Computed values

Calculations on NiAs-type MgTe (P63/mmc) with r²SCAN0 yield a calculated band gap of 2.5 eV. As measured, MgTe (zincblende, F-43m) has a band gap of 3.4 eV (direct, low temperature).